formula, symmetry, case, functional, remark, result, experiment
α-quartz SiO2, #154, -, r²SCAN, -, shear modulus 44 GPa; Young's modulus E 96 GPa, "shear modulus = 29.47 GPa (quartz, single crystal, for shear mode of quartz microbalance plate, not isotropic average), Young's modulus = 76 GPa (quartz, single crystal, whisker, along whisker axis)"
CrRhTaO6, #102, -, r2SCAN+U, -, saturation magnetic polarisation J_s 0.24 T; spin polarisation at the Fermi level 100 %, -
La2MnRh3Sn4, #115, -, r²SCAN, -, magnetic moment 0.00 μB per atom, -
(TiO2)0.347(Nb2O5)0.156(ZrO2)0.277(SiO2)0.22 glass, -, -, r2SCAN+rVV10, a learned potential made the glass, density (d) 4.187 g cm⁻³; elastic modulus 94.019 GPa; average number of nearest neighbors per cation 5.476; mean bond length ⟨d⟩ 1.952 Å; formation energy per atom -3.171 eV per atom, -
(NH4)2SO3·H2O, #14, -, r2SCAN+rVV10, -, energy spacing of the two uppermost valence bands 0.00 eV, -
KSn2Cl5, #140, -, r2SCAN+rVV10, -, B_0 18 GPa, -
IrB, #63, -, PBEsol + spin-orbit coupling, -, electrical resistivity at 300 K 13.0 μΩ cm, -
BaReO4, #88, -, HSE, -, theoretical VBM–CBM gap 1.96 eV, -
MgTiPd2Al2, #164, -, r²SCAN, -, cell volume per atom 15.9 Å3/atom, -
NiAs-type AuSn, -, "+3% uniaxial strain along [1-100], other dimensions held", GGA-PBEsol, -, minimum optical phonon frequency ω_min at the Γ point (imaginary modes negative) 47.03 cm⁻¹, -
CaRh4In, F-43m, -, r²SCAN, -, "bare plasma frequency ω_pl 4.40 eV; v_F,rms 4.36 ×10⁵ m/s; resistivity–mean free path product (ρλ) 11.5 ×10⁻¹⁶ Ω m²", -
Ca2Cu2PAs, #187, -1.6% uniaxial strain along [1-100], MACE-MPA-0 (machine-learned potential), -, "E_strained − E_unstrained 2.040 meV/atom; σ (uniaxial, tension positive) -2.101 GPa", -
BaTb2ZnO5, #62, -, r2SCAN shifted to the HSE06 gap, 4f levels left out, direct optical absorption onset E_onset at 1 μm⁻¹ 5.29 eV; theoretical absorption threshold measured from the band-gap energy 0.66 eV; direct optical absorption onset E_onset at 10 μm⁻¹ 5.94 eV; α_dir(589 nm) 0.00 per μm; ideal solar cell efficiency for a 0.5 μm thick absorber with direct absorption only 0.0 %, -
AlSn4Se6, #1, -, r2SCAN+rVV10, -, electron effective mass m* 0.55 m_0, -
Ag6Mo10O33, #2, "point defect V_O, site 2i at 0.11 0.67 0.02", HSE, further charges may be stable, E(0/2+) - E_VBM 2.10 eV; E_CBM - E(0/2+) 1.02 eV, -
BaN, C2/m, -, r2SCAN+rVV10 and HSE06, -, frequency of the most intense IR-active phonon 178 cm⁻¹; integrated molar absorption coefficient of the strongest IR band 630 km/mol; total infrared absorption intensity 1720 km/mol; maximum polar LO phonon wavenumber 433 cm⁻¹, -